With DFT-r2SCAN, we obtain for intermetallic LaMgAg (P-62m) a shear modulus of 13.4 GPa, a Young's modulus of 36.8 GPa, a Poisson ratio of 0.38, a density of 5.70 g/cm³, a hydrostatic bulk modulus of 49.6 GPa and a universal anisotropy index of 1.7.